Computed values

paracostibite (CoSbS) was studied in r2SCAN, where its energy above hull (E_hull) equals 0.0 meV/atom, its cohesive energy (E_coh) equals 3.78 eV/atom, its crystallographic density D_x equals 7.01 g/cm^3 and its formation energy with SOC equals -0.369 eV/atom. As measured, it has a density of 7.1 g/cm³ (paracostibite, X-ray density from cell).
Within r2SCAN+rVV10, Fr2Pd3Te4 (space group Fmmm) is found to have an energy above hull (E_hull) of 0.0 meV/atom, a crystallographic density D_x of 6.99 g/cm^3 and a formation energy with SOC of -0.723 eV/atom.
CrO5P (space group P-1) was studied in r2SCAN+U, where its energy above hull (E_hull) equals 35 meV/atom and its crystallographic density D_x equals 3.27 g/cm^3.
C8H6O5Zn (space group Pca21) was studied in r2SCAN+rVV10, where its energy above hull (E_hull) equals 151 meV/atom, its cohesive energy (E_coh) equals 5.20 eV/atom and its crystallographic density D_x equals 1.99 g/cm^3.
SnAuYSeS2 (space group Cmcm) was studied in r2SCAN+rVV10, where its energy above hull (E_hull) equals 112 meV/atom, its cohesive energy (E_coh) equals 4.51 eV/atom, its crystallographic density D_x equals 6.11 g/cm^3 and its formation energy with SOC equals -1.093 eV/atom.
VPO4·2H2O (space group P21/c) was studied in r2SCAN+U, where its energy above hull (E_hull) equals 5 meV/atom and its crystallographic density D_x equals 2.67 g/cm^3.
PuTl4O5 (space group I4/m) was studied in r2SCAN, where its energy above hull (E_hull) equals 34 meV/atom, its cohesive energy (E_coh) equals 4.13 eV/atom, its crystallographic density D_x equals 9.86 g/cm^3 and its formation energy with SOC equals -1.537 eV/atom.
MoSeS (space group P-3m1) was studied in r2SCAN+rVV10, where its energy above hull (E_hull) equals 16 meV/atom, its cohesive energy (E_coh) equals 4.78 eV/atom and its crystallographic density D_x equals 5.87 g/cm^3.
Within r2SCAN+rVV10, Pu2BrCl8 (space group P-1) is found to have an energy above hull (E_hull) of 157 meV/atom, a cohesive energy (E_coh) of 3.56 eV/atom, a crystallographic density D_x of 4.46 g/cm^3 and a formation energy with SOC of -1.801 eV/atom.
ErPm2Rb3O6 (space group C2/m) was studied in r2SCAN (remark: 4f levels left out), where its energy above hull (E_hull) equals 6 meV/atom and its crystallographic density D_x equals 6.27 g/cm^3.
Within r2SCAN+rVV10, SnInS2 (space group P-1) is found to have an energy above hull (E_hull) of 122 meV/atom, a cohesive energy (E_coh) of 3.57 eV/atom, a crystallographic density D_x of 4.87 g/cm^3 and a formation energy with SOC of -0.494 eV/atom.
Within r2SCAN, ZrK2Te3O12 (space group R-3m) is found to have an energy above hull (E_hull) of 0.0 meV/atom, a cohesive energy (E_coh) of 4.42 eV/atom, a crystallographic density D_x of 4.53 g/cm^3 and a formation energy with SOC of -1.729 eV/atom.
AgSbOS (space group P21) was studied in r2SCAN, where its energy above hull (E_hull) equals 93 meV/atom, its cohesive energy (E_coh) equals 3.42 eV/atom, its crystallographic density D_x equals 5.34 g/cm^3 and its formation energy with SOC equals -0.611 eV/atom.
Within r2SCAN+U, Ca2MnCr2O8·2H2O (space group P-1) is found to have an energy above hull (E_hull) of 77 meV/atom and a crystallographic density D_x of 3.29 g/cm^3.
TiNaCsO3 (space group Cmcm) was studied in r2SCAN, where its energy above hull (E_hull) equals 0.0 meV/atom, its cohesive energy (E_coh) equals 5.14 eV/atom and its crystallographic density D_x equals 4.41 g/cm^3.
Cs2CeTe3O12 (space group R-3m) was studied in r2SCAN, where its energy above hull (E_hull) equals 0.0 meV/atom, its cohesive energy (E_coh) equals 4.31 eV/atom, its crystallographic density D_x equals 5.51 g/cm^3 and its formation energy with SOC equals -1.733 eV/atom.
NiCu2Rb3F9 (space group C2) was studied in r2SCAN+U, where its energy above hull (E_hull) equals 13 meV/atom and its crystallographic density D_x equals 4.92 g/cm^3.
Within r2SCAN, ordered Na0.5Li0.5VO3 (space group C2/c) is found to have an energy above hull (E_hull) of 0.0 meV/atom, a cohesive energy (E_coh) of 5.43 eV/atom and a crystallographic density D_x of 2.84 g/cm^3.
Rb3Bi(AsO4)2 (space group P-3m1) was studied in r2SCAN, where its energy above hull (E_hull) equals 18 meV/atom, its cohesive energy (E_coh) equals 4.05 eV/atom, its crystallographic density D_x equals 4.97 g/cm^3 and its formation energy with SOC equals -1.650 eV/atom.
6H-MgRbCl3 (space group P63/mmc) was studied in r2SCAN+rVV10, where its energy above hull (E_hull) equals 0.0 meV/atom, its cohesive energy (E_coh) equals 3.62 eV/atom and its crystallographic density D_x equals 2.87 g/cm^3. In the lab, it shows a density of 2.77 g/cm³ (6H, single crystal).
TlBBr3 (space group P21/c) was studied in r2SCAN+rVV10, where its energy above hull (E_hull) equals 20 meV/atom, its cohesive energy (E_coh) equals 3.32 eV/atom, its crystallographic density D_x equals 5.59 g/cm^3 and its formation energy with SOC equals -0.662 eV/atom.
C18H22N4O8 (space group P-1) was studied in r2SCAN+rVV10, where its energy above hull (E_hull) equals 232 meV/atom, its cohesive energy (E_coh) equals 4.80 eV/atom and its crystallographic density D_x equals 1.54 g/cm^3.
Within r2SCAN+rVV10, ordered SrSn0.5Ge0.5Te2 (space group P2/m) is found to have an energy above hull (E_hull) of 102 meV/atom, a cohesive energy (E_coh) of 3.69 eV/atom, a crystallographic density D_x of 5.45 g/cm^3 and a formation energy with SOC of -0.996 eV/atom.
V3NbMn2O12 (space group Pm) was studied in r2SCAN+U, where its energy above hull (E_hull) equals 22 meV/atom and its crystallographic density D_x equals 4.34 g/cm^3.
La2LuSbO7 (space group Imma) was studied in r2SCAN, where its energy above hull (E_hull) equals 0.0 meV/atom, its cohesive energy (E_coh) equals 6.34 eV/atom, its crystallographic density D_x equals 7.20 g/cm^3 and its formation energy with SOC equals -3.193 eV/atom.
Cu2AsPO7 (space group Cm) was studied in r2SCAN, where its energy above hull (E_hull) equals 8 meV/atom, its cohesive energy (E_coh) equals 4.54 eV/atom and its crystallographic density D_x equals 4.49 g/cm^3.
Within r2SCAN, MoPdSr2O6 (space group C2/m) is found to have an energy above hull (E_hull) of 103 meV/atom, a cohesive energy (E_coh) of 5.35 eV/atom and a crystallographic density D_x of 5.79 g/cm^3.
Within r2SCAN+rVV10, KTlReCl6 (space group P-31c) is found to have an energy above hull (E_hull) of 91 meV/atom, a cohesive energy (E_coh) of 3.43 eV/atom, a crystallographic density D_x of 3.96 g/cm^3 and a formation energy with SOC of -1.278 eV/atom.
Within r2SCAN+rVV10, CuK2Cs3Sb2 (space group R-3m) is found to have an energy above hull (E_hull) of 0.0 meV/atom, a cohesive energy (E_coh) of 2.27 eV/atom, a crystallographic density D_x of 4.18 g/cm^3 and a formation energy with SOC of -0.529 eV/atom.
Within r2SCAN+U, MoP2O7 (space group P21) is found to have an energy above hull (E_hull) of 0.0 meV/atom and a crystallographic density D_x of 3.25 g/cm^3.
MnAg2P2S6 (space group C2/c) was studied in r2SCAN+rVV10, where its energy above hull (E_hull) equals 0.0 meV/atom, its cohesive energy (E_coh) equals 3.67 eV/atom and its crystallographic density D_x equals 3.85 g/cm^3.
cubic Mg2Si was studied in r2SCAN, where its energy above hull (E_hull) equals 0.0 meV/atom, its cohesive energy (E_coh) equals 2.90 eV/atom and its crystallographic density D_x equals 2.00 g/cm^3. As measured, it has a density of 1.95 g/cm³ (fluorite, calculated from lattice constant).